Computed values

According to r²SCAN, dihafnium sulfide (Hf<sub>2</sub>S) [P6<sub>3</sub>/mmc, #194] has an entropy at 298.15 K of 98.58 J/(mol K).
According to r²SCAN, RhMgY<sub>4</sub> [F-43m, #216] has an E above hull of 0.0 meV atom⁻¹, an E<sub>coh</sub> per atom of 4.34 eV/atom, an electronic density of states at the Fermi level N(E<sub>F</sub>) of 0.87 per eV per atom, a γ<sub>bare</sub> of 12.30 mJ/(mol K²) and a density of 4.89 g/cm^3.
According to r2SCAN+rVV10, SnCa<sub>3</sub>Te<sub>4</sub> [P4/mmm, #123] has a C<sub>v</sub>(50 K) of 96.8 J/(mol K), a C<sub>v</sub>(100 K) of 158.4 J/(mol K), a C<sub>v</sub>(200 K) of 187.2 J/(mol K), a C<sub>v</sub>(298 K) of 193.6 J/(mol K), a C<sub>v</sub>(600 K) of 198.4 J/(mol K) and a C<sub>v</sub>(1000 K) of 199.2 J/(mol K).
At the PBEsol+DMFT level, Al<sub>3</sub>Pt<sub>2</sub>Rh [P4/mmm, #123] shows a Sommerfeld coefficient γ of 6.066 mJ/(mol K²).
According to r²SCAN, SnAu<sub>4</sub>Sb [F-43m, #216] has an E above hull of 148 meV atom⁻¹, an E<sub>coh</sub> per atom of 3.16 eV/atom, an electronic density of states at the Fermi level N(E<sub>F</sub>) of 0.29 per eV per atom, a γ<sub>bare</sub> of 4.08 mJ/(mol K²), a density of 13.64 g/cm^3 and a formation enthalpy with spin-orbit coupling of 0.099 eV/atom.
According to PBEsol+DMFT, VWGeSi<sub>3</sub> [Amm2, #38] has a Sommerfeld coefficient γ of 5.274 mJ/(mol K²).
According to r²SCAN, PuUCa<sub>2</sub>P<sub>4</sub> [P2/m, #10] has an E above hull of 0.0 meV atom⁻¹, an E<sub>coh</sub> per atom of 4.70 eV/atom, an electronic density of states at the Fermi level N(E<sub>F</sub>) of 0.26 per eV per atom, a γ<sub>bare</sub> of 4.96 mJ/(mol K²), a density of 5.91 g/cm^3 and a formation enthalpy with spin-orbit coupling of -1.408 eV/atom.
At the PBEsol+DMFT level, Nb [Im-3m] shows a Sommerfeld coefficient γ of 3.906 mJ/(mol K²). In the lab, it shows a Sommerfeld coefficient of 7.53 mJ/(mol K²) (bcc).
At the r²SCAN level, Ir<sub>2</sub>TiCaGe [I-4m2, #119] shows an E above hull of 85 meV atom⁻¹, an E<sub>coh</sub> per atom of 5.73 eV/atom, an electronic density of states at the Fermi level N(E<sub>F</sub>) of 0.65 per eV per atom, a γ<sub>bare</sub> of 7.65 mJ/(mol K²), a density of 9.79 g/cm^3 and a formation enthalpy with spin-orbit coupling of -0.743 eV/atom.
At the r2SCAN+rVV10 level, Bi2Te [I41/amd] shows an E above hull of 101 meV atom⁻¹, an E<sub>coh</sub> per atom of 2.59 eV/atom, an electronic density of states at the Fermi level N(E<sub>F</sub>) of 0.29 per eV per atom, a γ<sub>bare</sub> of 2.07 mJ/(mol K²), a density of 8.69 g/cm^3 and a formation enthalpy with spin-orbit coupling of -0.017 eV/atom.
At the r²SCAN level, PtPd<sub>2</sub>Sc<sub>3</sub> [P4/mmm, #123] shows an E above hull of 14 meV atom⁻¹, an E<sub>coh</sub> per atom of 5.37 eV/atom, an electronic density of states at the Fermi level N(E<sub>F</sub>) of 0.57 per eV per atom, a γ<sub>bare</sub> of 8.10 mJ/(mol K²), a density of 8.43 g/cm^3 and a formation enthalpy with spin-orbit coupling of -1.036 eV/atom.
At the PBEsol level, NaCl-type scandium phosphide (ScP) shows an average linear thermal expansion coefficient at 300 K of 9.533 ppm/°C, an average Grüneisen parameter at 300 K of 1.474, a molar heat capacity at constant pressure and 300 K of 44.70 J/(mol K) and an entropy at 298.15 K of 45.64 J/(mol K).
According to r²SCAN, MgZnS2 [Pmc21] has a vibrational entropy at 50 K of 9.6 J/(mol K), a vibrational entropy at 100 K of 32.4 J/(mol K), a vibrational entropy at 200 K of 76.0 J/(mol K), a vibrational entropy at 298 K of 109.6 J/(mol K), a vibrational entropy at 600 K of 175.2 J/(mol K) and a vibrational entropy at 1000 K of 225.2 J/(mol K).
At the PBEsol+DMFT level, a TaTiSb(1 0 0) slab [I4/mmm, #139] (4.0 Å film) shows a Sommerfeld coefficient γ of 6.252 mJ/(mol K²).
According to r²SCAN, Cr<sub>2</sub>W<sub>5</sub>V<sub>5</sub> [C2/m, #12] has an E above hull of 62 meV atom⁻¹, an E<sub>coh</sub> per atom of 5.85 eV/atom, an electronic density of states at the Fermi level N(E<sub>F</sub>) of 0.64 per eV per atom, a γ<sub>bare</sub> of 18.0 mJ/(mol K²), a density of 12.57 g/cm^3 and a formation enthalpy with spin-orbit coupling of 0.004 eV/atom.
At the r²SCAN level, VCoPd [C2/m] shows an E above hull of 45 meV atom⁻¹, an E<sub>coh</sub> per atom of 4.66 eV/atom, an electronic density of states at the Fermi level N(E<sub>F</sub>) of 0.53 per eV per atom, a γ<sub>bare</sub> of 3.75 mJ/(mol K²) and a density of 9.28 g/cm^3.